MS1 predicts that a (001) film of NbGaF6 (about 13 Å thick (on the ordered crystal's own axes), with Br for the outermost F) has an electron affinity of 4.33 eV.